Computed values

[HSE06 + SOC] Zn4Te3Se (P-43m), electrons: maximum power factor divided by relaxation time at 300 K with a Seebeck coefficient magnitude of at least 100 μV/K = 2.9 ×10¹⁰ W/(m K² s)
[HSE06 + SOC] Ag2MgSe4Si (No. 121), free carriers (electrons): highest power factor normalised by the relaxation time at 300 K = 1.7 ×10¹⁰ W/(m K² s), highest power factor normalised by the relaxation time at 600 K = 4.6 ×10¹⁰ W/(m K² s), highest power factor normalised by the relaxation time at 900 K = 8.2 ×10¹⁰ W/(m K² s)
[r2SCAN + SOC] AsSbSnZn (No. 9), free carriers (electrons) (remark: The undoped crystal's own electrons and holes change the coefficient by 10 μV/K or more up to 10¹⁸ per cm³ at 600 K and up to 10¹⁹ at 900 K, and the second set's often at heavier doping and lower temperature too. Those values hang on the gap, and on giving electrons and holes the same relaxation time. r2SCAN usually makes a gap too narrow. HSE06 gives these bands a gap of 0.45 eV): maximum power factor divided by relaxation time at 300 K with a Seebeck coefficient magnitude of at least 100 μV/K = 0.50 ×10¹⁰ W/(m K² s), maximum power factor divided by relaxation time at 600 K with a Seebeck coefficient magnitude of at least 100 μV/K = 29 ×10¹⁰ W/(m K² s)
[r2SCAN + SOC] AsO5P (No. 19), free carriers (electrons): highest power factor normalised by the relaxation time at 300 K = 3.0 ×10¹⁰ W/(m K² s), highest power factor normalised by the relaxation time at 600 K = 8.1 ×10¹⁰ W/(m K² s), highest power factor normalised by the relaxation time at 900 K = 14 ×10¹⁰ W/(m K² s)
[HSE06 + SOC] β-AlF6Na3 (No. 71), free carriers (electrons): highest power factor normalised by the relaxation time at 300 K = 3.2 ×10¹⁰ W/(m K² s), highest power factor normalised by the relaxation time at 600 K = 9.0 ×10¹⁰ W/(m K² s), highest power factor normalised by the relaxation time at 900 K = 16 ×10¹⁰ W/(m K² s)
[HSE06 + SOC] Ba9Ge4O (No. 87), holes in the valence band: highest power factor normalised by the relaxation time at 300 K = 14 ×10¹⁰ W/(m K² s)
[HSE06 + SOC] AlAs3In2 (No. 119), holes in the valence band: highest power factor normalised by the relaxation time at 300 K = 7.2 ×10¹⁰ W/(m K² s), highest power factor normalised by the relaxation time at 600 K = 25 ×10¹⁰ W/(m K² s), highest power factor normalised by the relaxation time at 900 K = 47 ×10¹⁰ W/(m K² s)
[hybrid DFT (HSE06)] CHoRh3 (No. 221), holes in the valence band: highest power factor normalised by the relaxation time at 300 K = 29 ×10¹⁰ W/(m K² s), highest power factor normalised by the relaxation time at 600 K = 120 ×10¹⁰ W/(m K² s), highest power factor normalised by the relaxation time at 900 K = 220 ×10¹⁰ W/(m K² s)
[HSE06 + SOC] AlK2LiP2 (No. 72), free carriers (electrons): maximum power factor divided by relaxation time at 300 K with a Seebeck coefficient magnitude of at least 100 μV/K = 6.7 ×10¹⁰ W/(m K² s), maximum power factor divided by relaxation time at 600 K with a Seebeck coefficient magnitude of at least 100 μV/K = 34 ×10¹⁰ W/(m K² s)
[HSE06 + SOC] BaCuLaSeTe2 (No. 63), holes in the valence band: highest power factor normalised by the relaxation time at 300 K = 6.5 ×10¹⁰ W/(m K² s), highest power factor normalised by the relaxation time at 600 K = 17 ×10¹⁰ W/(m K² s), highest power factor normalised by the relaxation time at 900 K = 26 ×10¹⁰ W/(m K² s)
[HSE06 + SOC] O6Sb2U (No. 12), holes in the valence band: highest power factor normalised by the relaxation time at 300 K = 4.4 ×10¹⁰ W/(m K² s), highest power factor normalised by the relaxation time at 600 K = 12 ×10¹⁰ W/(m K² s), highest power factor normalised by the relaxation time at 900 K = 20 ×10¹⁰ W/(m K² s)
[HSE06 + SOC] F5InSr (No. 15), free carriers (electrons): highest power factor normalised by the relaxation time at 300 K = 3.2 ×10¹⁰ W/(m K² s), highest power factor normalised by the relaxation time at 600 K = 8.9 ×10¹⁰ W/(m K² s), highest power factor normalised by the relaxation time at 900 K = 16 ×10¹⁰ W/(m K² s)
[r2SCAN + SOC] Ag2AsO6V (No. 2), free carriers (electrons): highest power factor normalised by the relaxation time at 300 K = 15 ×10¹⁰ W/(m K² s), highest power factor normalised by the relaxation time at 600 K = 22 ×10¹⁰ W/(m K² s), highest power factor normalised by the relaxation time at 900 K = 26 ×10¹⁰ W/(m K² s)
[HSE06 + SOC] C10H14B2CdCl4N2O4 (No. 2), holes in the valence band: highest power factor normalised by the relaxation time at 300 K = 16 ×10¹⁰ W/(m K² s), highest power factor normalised by the relaxation time at 600 K = 21 ×10¹⁰ W/(m K² s), highest power factor normalised by the relaxation time at 900 K = 21 ×10¹⁰ W/(m K² s)
[HSE06 + SOC] stannite CdCu2GeSe4, free carriers (electrons): maximum power factor divided by relaxation time at 300 K with a Seebeck coefficient magnitude of at least 100 μV/K = 1.2 ×10¹⁰ W/(m K² s), maximum power factor divided by relaxation time at 600 K with a Seebeck coefficient magnitude of at least 100 μV/K = 3.3 ×10¹⁰ W/(m K² s), maximum power factor divided by relaxation time at 900 K with a Seebeck coefficient magnitude of at least 100 μV/K = 12 ×10¹⁰ W/(m K² s)
[HSE06 + SOC] stannite Ag2CdSe4Sn, holes in the valence band: highest power factor normalised by the relaxation time at 300 K = 9.7 ×10¹⁰ W/(m K² s), highest power factor normalised by the relaxation time at 600 K = 35 ×10¹⁰ W/(m K² s), highest power factor normalised by the relaxation time at 900 K = 60 ×10¹⁰ W/(m K² s)
[HSE06 + SOC] Cl3GeRb (No. 11), free carriers (electrons): highest power factor normalised by the relaxation time at 300 K = 13 ×10¹⁰ W/(m K² s), highest power factor normalised by the relaxation time at 600 K = 41 ×10¹⁰ W/(m K² s), highest power factor normalised by the relaxation time at 900 K = 63 ×10¹⁰ W/(m K² s)
[HSE06 + SOC] LSO (Lu2O5Si), holes in the valence band: highest power factor normalised by the relaxation time at 300 K = 15 ×10¹⁰ W/(m K² s), highest power factor normalised by the relaxation time at 600 K = 17 ×10¹⁰ W/(m K² s)
[r2SCAN + SOC] Ag2MgGeTe4 (I-42m), holes (remark: The undoped crystal's own electrons and holes change the coefficient by 10 μV/K or more up to 10¹⁸ per cm³ at 300 K, up to 10¹⁹ at 600 K and up to 10²⁰ at 900 K, and the second set's often at heavier doping and lower temperature too. Those values, of which some even have their sign reversed, hang on the gap, and on giving electrons and holes the same relaxation time. r2SCAN usually makes a gap too narrow. HSE06 gives these bands a gap of 0.60 eV): highest power factor normalised by the relaxation time at 300 K = 6.3 ×10¹⁰ W/(m K² s), highest power factor normalised by the relaxation time at 600 K = 23 ×10¹⁰ W/(m K² s), highest power factor normalised by the relaxation time at 900 K = 43 ×10¹⁰ W/(m K² s)
[HSE06 + SOC] Bi2GeSe4 (No. 160), holes in the valence band: highest power factor normalised by the relaxation time at 300 K = 6.6 ×10¹⁰ W/(m K² s), highest power factor normalised by the relaxation time at 600 K = 12 ×10¹⁰ W/(m K² s), highest power factor normalised by the relaxation time at 900 K = 15 ×10¹⁰ W/(m K² s)
[HSE06 + SOC] CaO8P2Sn (No. 12), holes in the valence band: highest power factor normalised by the relaxation time at 300 K = 15 ×10¹⁰ W/(m K² s), highest power factor normalised by the relaxation time at 600 K = 24 ×10¹⁰ W/(m K² s), highest power factor normalised by the relaxation time at 900 K = 27 ×10¹⁰ W/(m K² s)
[r2SCAN + SOC] delafossite CuN2Nb, free carriers (electrons) (remark: The undoped crystal's own electrons and holes change the coefficient by 10 μV/K or more up to 10¹⁸ per cm³ at 600 K and up to 10¹⁹ at 900 K, and the second set's often at heavier doping and lower temperature too. Those values hang on the gap, and on giving electrons and holes the same relaxation time. r2SCAN usually makes a gap too narrow. HSE06 gives these bands a gap of 1.12 eV): highest power factor normalised by the relaxation time at 300 K = 12 ×10¹⁰ W/(m K² s), highest power factor normalised by the relaxation time at 600 K = 44 ×10¹⁰ W/(m K² s), highest power factor normalised by the relaxation time at 900 K = 86 ×10¹⁰ W/(m K² s)
[HSE06 + SOC] As3Ga3In2S3 (No. 25), holes in the valence band: maximum power factor divided by relaxation time at 600 K with a Seebeck coefficient magnitude of at least 100 μV/K = 9.5 ×10¹⁰ W/(m K² s)
[HSE06 + SOC] Ge2PtSe2Te2 (No. 12), holes in the valence band: highest power factor normalised by the relaxation time at 300 K = 13 ×10¹⁰ W/(m K² s), highest power factor normalised by the relaxation time at 600 K = 29 ×10¹⁰ W/(m K² s), highest power factor normalised by the relaxation time at 900 K = 44 ×10¹⁰ W/(m K² s)
[r2SCAN + SOC] HT-GePtTi, holes in the valence band (remark: The undoped crystal's own electrons and holes change the coefficient by 10 μV/K or more up to 10²⁰ per cm³ at 300 K, up to 10²¹ at 600 K and up to 10²¹ at 900 K, and the second set's often at heavier doping and lower temperature too. Those values hang on the overlap, and on giving electrons and holes the same relaxation time. HSE06 gives these bands no gap): highest power factor normalised by the relaxation time at 300 K = 16 ×10¹⁰ W/(m K² s), highest power factor normalised by the relaxation time at 600 K = 17 ×10¹⁰ W/(m K² s), highest power factor normalised by the relaxation time at 900 K = 11 ×10¹⁰ W/(m K² s)
[r2SCAN + SOC] ordered W0.5Mo0.5O3 (No. 160), holes in the valence band: highest power factor normalised by the relaxation time at 300 K = 41 ×10¹⁰ W/(m K² s), highest power factor normalised by the relaxation time at 600 K = 76 ×10¹⁰ W/(m K² s), highest power factor normalised by the relaxation time at 900 K = 98 ×10¹⁰ W/(m K² s)
[HSE06 + SOC] In7GaO12 (C2/c), electrons: highest power factor normalised by the relaxation time at 300 K = 2.0 ×10¹⁰ W/(m K² s), highest power factor normalised by the relaxation time at 600 K = 5.4 ×10¹⁰ W/(m K² s), highest power factor normalised by the relaxation time at 900 K = 9.8 ×10¹⁰ W/(m K² s)
[r2SCAN + SOC] PbSe4Tl2Zr (No. 15), holes in the valence band (remark: The undoped crystal's own electrons and holes change the coefficient by 10 μV/K or more up to 10¹⁸ per cm³ at 900 K, and the second set's often at heavier doping and lower temperature too. Those values hang on the gap, and on giving electrons and holes the same relaxation time. r2SCAN usually makes a gap too narrow. HSE06 gives these bands a gap of 0.82 eV): highest power factor normalised by the relaxation time at 300 K = 3.3 ×10¹⁰ W/(m K² s), highest power factor normalised by the relaxation time at 600 K = 8.4 ×10¹⁰ W/(m K² s), highest power factor normalised by the relaxation time at 900 K = 15 ×10¹⁰ W/(m K² s)
[HSE06 + SOC] F6IrSc (No. 148), holes in the valence band (remark: The holes are so heavy that they may hop rather than move in bands, which the calculation assumes): highest power factor normalised by the relaxation time at 300 K = 6.5 ×10¹⁰ W/(m K² s), highest power factor normalised by the relaxation time at 600 K = 5.7 ×10¹⁰ W/(m K² s), highest power factor normalised by the relaxation time at 900 K = 4.3 ×10¹⁰ W/(m K² s)
[r2SCAN + SOC] Ca3Cu2P4Zn2 (No. 164), holes in the valence band (remark: The undoped crystal's own electrons and holes change the coefficient by 10 μV/K or more up to 10¹⁸ per cm³ at 300 K, up to 10¹⁹ at 600 K and up to 10²⁰ at 900 K, and the second set's often at heavier doping and lower temperature too. Those values hang on the gap, and on giving electrons and holes the same relaxation time. r2SCAN usually makes a gap too narrow. HSE06 gives these bands a gap of 0.64 eV): highest power factor normalised by the relaxation time at 300 K = 6.9 ×10¹⁰ W/(m K² s), highest power factor normalised by the relaxation time at 600 K = 13 ×10¹⁰ W/(m K² s), highest power factor normalised by the relaxation time at 900 K = 18 ×10¹⁰ W/(m K² s)
[r2SCAN + SOC] Ca3F2O12Ta4 (No. 166), free carriers (electrons): highest power factor normalised by the relaxation time at 300 K = 13 ×10¹⁰ W/(m K² s), highest power factor normalised by the relaxation time at 600 K = 24 ×10¹⁰ W/(m K² s), highest power factor normalised by the relaxation time at 900 K = 27 ×10¹⁰ W/(m K² s)
[HSE06 + SOC] 2H-MoSe2, holes in the valence band: highest power factor normalised by the relaxation time at 300 K = 6.9 ×10¹⁰ W/(m K² s), highest power factor normalised by the relaxation time at 600 K = 21 ×10¹⁰ W/(m K² s), highest power factor normalised by the relaxation time at 900 K = 40 ×10¹⁰ W/(m K² s)